Calculated properties

Within r²SCAN, MgNiRh14 [P4/mmm] is found to have a site-resolved magnetic moment (Ni) of 0.93 μ_B.
Tl [Fm-3m] was studied in r²SCAN, where its absorption cross section per particle volume (C_abs/V) for a small sphere immersed in water, 400 to 700 nm equals 12 μm²/μm³ and its absorption cross section per particle volume (C_abs/V) for a small sphere immersed in water, 700 to 1350 nm equals 2.0 μm²/μm³.
CNSi2Zr4 [P-3m1] was studied in r2SCAN-L, where its ΔE_f equals -1.0 eV atom⁻¹.
C4H5N2SCl [Cmcm] was studied in HSE, where its calculated bandgap equals 3.0 eV.
CuMg2Zr [I4/mmm] was studied in r²SCAN, where its ΔE_f equals -0.1 eV atom⁻¹.
cubic LaMg2(100) on top of orthorhombic SiS2(010) was studied in r2SCAN+rVV10, where its shortest interatomic distance across the interface equals 2.50 Å and its interfacial dipole equals -0.171 eV.
Within PET-OMat-S (machine-learned potential), Mo4Nb2PtRu [Pmmm] is found to have a lowest q = 0 optical phonon frequency ν_opt (minus sign if imaginary) of 92.30 1/cm.
NiSb23O33(OH)3·H2O [P1] was studied in r²SCAN, where its ΔE_f equals -1.3 eV atom⁻¹.
Within r²SCAN, MgZnHfO4 [Imma] (at 300 K) is found to have a cubic-to-harmonic force ratio in percent at classical thermal displacements of 17, a percent 4-phonon contribution to τ⁻¹ of heat-carrying phonons of 4 and an off-diagonal contribution to lattice thermal conductivity in percent of 3.
ScSe2 [C2/m] was studied in r²SCAN, where its maximum polar-mode LO frequency ω_LO equals 302 1/cm.
Within r²SCAN, TlCuF4 [I4/mcm] is found to have a ΔE_f of -1.9 eV atom⁻¹.
Within r2SCAN shifted to the HSE06 gap, NaP2 [C2/m] is found to have a long-wavelength index of refraction of 2.72, an optical permittivity ε_opt of 7.38, a n(589 nm) of 3.09, a zero-frequency electronic birefringence Δn(0) of 0.643, a birefringence Δn at 589 nm of 0.836 and an energy at which direct absorption first reaches 1 per micrometre of 2.22 eV.